Ta2CN (space group P4/mmm); DFT (r2SCAN); pressure coefficient dω/dp of the highest optical phonon 3.2 cm-1/GPa; γ_i of the highest-frequency mode 1.91; lowest mode gamma of vibrations at 50 cm-1 or higher 1.6; K 346 GPa
MgRuSi (space group Pnma); DFT (r2SCAN); maximum ρλ over the transport axes 22.7 ×10⁻¹⁶ Ω m²
Al₄NP₃ (space group Cm); PBE0; volume per atom 17.4 Å3/atom
YbC₆ (space group P6₃/mmc); DFT (r2SCAN); small-sphere absorption in water over the 400–700 nm range 54 μm²/μm³; small-sphere absorption in water over the 700–1350 nm range 7.8 μm²/μm³
KNaSi₂O₅ (space group P2₁/c); DFT (r2SCAN); shortest Si–O distance 1.56 Å; shortest Na–O distance 2.25 Å; shortest K–O distance 2.76 Å
GdNbSiN₄ (space group Pnma); DFT (r2SCAN); computed smallest direct gap 1.32 eV
Co₂FeSi (space group P4/mmm); DFT-PBEsol; ρ_a(300 K) 12 micro-ohm cm; c-axis resistivity at 300 K 17 micro-ohm cm
Pd₈Cu₃Au₈ (space group P1̄); DFT (r2SCAN); intraband plasma frequency 5.19 eV; rms electron group velocity at E_F 6.96 ×10⁵ m/s; ρ·λ 13.4 ×10⁻¹⁶ Ω m²; lowest Drude plasma frequency 4.82 eV; max. plasma freq. 5.54 eV; resistivity × MFP along the best axis 12.4 ×10⁻¹⁶ Ω m²
Cu₃PSe₂S₂ (space group Pmn2₁); DFT (r2SCAN) (remark: signs depend on the cell's orientation); piezoelectric modulus e15 -0.06 C/m²; piezoelectric modulus e24 0.03 C/m²; piezoelectric modulus e31 0.03 C/m²; piezoelectric modulus e32 0.07 C/m²; piezoelectric modulus e33 -0.21 C/m²
a-Si₀.₅₃Zn₀.₃₈B₀.₀₉O₁.₅₇₅; r2SCAN+rVV10 (remark: a learned potential made the glass); mean Born effective charge of boron 2.22 e; mean Born effective charge of oxygen -1.68 e; mean Born effective charge of silicon 3.18 e; mean Born effective charge of zinc 2.00 e
LaTaN₃ (space group C2/m); DFT (r2SCAN); absolute value of the nuclear quadrupole coupling constant of tantalum 503 MHz; highest Ta NQR frequency 96.6 MHz
LaBiO₃ (space group R3c); hybrid DFT (HSE06); heat of formation -2.29 eV atom⁻¹